Calculations on a neutral W vacancy in TaW4 (space group I4/m) (25-atom cell) with r2SCAN yield a mean outward shift of the defect site's first shell of neighbours of -0.044 Å and a largest shift of a host atom of 0.079 Å.
With PBEsol, we obtain for a neutral Fe vacancy (site 1 of 3) in Fe3PtAl4 (space group P4/mmm) (32-atom cell) a mean outward shift of the defect site's first shell of neighbours of -0.031 Å and a largest shift of a host atom of 0.051 Å.
With r2SCAN, we obtain for the V_W⁰ defect (next to 3 Nb and 5 W) in NbW₂ (space group P3̄m1, #164) (36-site supercell) a mean outward shift of the defect site's first shell of neighbours of -0.041 Å and a largest shift of a host atom of 0.100 Å.
With PBEsol, we obtain for the V_Mn⁰ defect in MgMnSi (space group P4/nmm, #129) (24-site supercell) a mean outward shift of the defect site's first shell of neighbours of -0.149 Å and a largest shift of a host atom of 0.227 Å.
Calculations on the V_Sc⁰ defect in ScTiCu₄In₂ (space group P4/mmm, #123) (32-site supercell) with r2SCAN yield a mean outward shift of the defect site's first shell of neighbours of -0.035 Å and a largest shift of a host atom of 0.044 Å.
With r2SCAN, we obtain for a neutral In-on-Te antisite (next to 2 In, 1 La and 3 Sr) in Sr2LaInTe4 (space group P2/m) (32-atom cell) a mean outward shift of the defect site's first shell of neighbours of -0.066 Å and a largest shift of a host atom of 0.220 Å.
With r2SCAN, we obtain for the V_Sr⁰ defect (11-fold site) in Sr₆SiSn₂ (space group P31m, #157) (27-site supercell) (remark: doubtful: a label or description may not fit the structure that was computed) a mean outward shift of the defect site's first shell of neighbours of -0.331 Å.
With r2SCAN, we obtain for a neutral O vacancy (site 2 of 3) in Cr3Mn3O8 (space group C2/m) (28-atom cell) (remark: not the ground state) a mean outward shift of the defect site's first shell of neighbours of -0.061 Å and a largest shift of a host atom of 0.179 Å.
With PBEsol, we obtain for a neutral Te vacancy (5-fold site) in CeTe2 (space group P4/nmm) (24-atom cell) a mean outward shift of the defect site's first shell of neighbours of 0.094 Å and a largest shift of a host atom of 0.100 Å.
Calculations on a neutral Ni vacancy in IrNiCu2Al4 (space group Cmm2) (32-atom cell) with r2SCAN yield a mean outward shift of the defect site's first shell of neighbours of 0.003 Å and a largest shift of a host atom of 0.099 Å.
With r2SCAN, we obtain for the V_Sc⁰ defect (site 2 of 2) in Sc₄SnC₂Se (space group P6̄m2, #187) (32-site supercell) a mean outward shift of the defect site's first shell of neighbours of 0.153 Å and a largest shift of a host atom of 0.153 Å.
With r2SCAN, we obtain for the V_Se⁰ defect (4-fold site) in K₃BiAs₆Se₁₂ (space group P3̄, #147) (44-site supercell) a mean outward shift of the defect site's first shell of neighbours of -0.194 Å and a largest shift of a host atom of 0.509 Å.
With r²SCAN+rVV10, we obtain for the Vac_S⁰ defect (site 4 of 4) in W₂VSnS₈ (space group Imm2, #44) (24-site supercell) a mean outward shift of the defect site's first shell of neighbours of -0.284 Å and a largest shift of a host atom of 2.006 Å.
Calculations on the V_In⁰ defect in ScPd₂In₂ (space group P3̄m1, #164) (30-site supercell) with r2SCAN yield a mean outward shift of the defect site's first shell of neighbours of -0.047 Å and a largest shift of a host atom of 0.178 Å.
Calculations on the V_Sn⁰ defect in Pd₅SnGe (space group P4/mmm, #123) (28-site supercell) with r2SCAN yield a mean outward shift of the defect site's first shell of neighbours of -0.019 Å and a largest shift of a host atom of 0.056 Å.
Calculations on the V_Al⁰ defect (site 2 of 3) in Ba₂ZnGa₃Al₄ (space group P4̄m2, #115) (30-site supercell) with r2SCAN yield a mean outward shift of the defect site's first shell of neighbours of 0.065 Å and a largest shift of a host atom of 0.127 Å.
With PBEsol, we obtain for the Ga_Cr⁰ defect in Cr₂GaC (chromium gallium carbide) (space group R3̄m, #166) (28-site supercell) a mean outward shift of the defect site's first shell of neighbours of 0.037 Å and a largest shift of a host atom of 0.173 Å.
Calculations on the P_Ge⁰ defect in Zr₂Cu₂GeSiP₂ (space group P4̄m2, #115) (32-site supercell) with r2SCAN yield a mean outward shift of the defect site's first shell of neighbours of -0.025 Å and a largest shift of a host atom of 0.043 Å.
Calculations on a neutral In vacancy (site 1 of 5) in In5GaTeSe5 (space group P3m1) (36-atom cell) with r²SCAN+D3(BJ) yield a mean outward shift of the defect site's first shell of neighbours of -0.731 Å and a largest shift of a host atom of 2.188 Å.
With r2SCAN, we obtain for the La_Pd⁰ defect (9-fold site) in LaPdTl (space group P31m, #157) (27-site supercell) a mean outward shift of the defect site's first shell of neighbours of 0.135 Å and a largest shift of a host atom of 0.277 Å.
Calculations on a neutral Ni vacancy (5-fold site) in HfTiNi2Si8 (space group P1) (36-atom cell) with r2SCAN yield a mean outward shift of the defect site's first shell of neighbours of -0.119 Å and a largest shift of a host atom of 0.165 Å.
Calculations on the V_Mg⁰ defect in MgTiNi (space group P4/nmm, #129) (24-site supercell) with r2SCAN yield a mean outward shift of the defect site's first shell of neighbours of 0.007 Å and a largest shift of a host atom of 0.086 Å.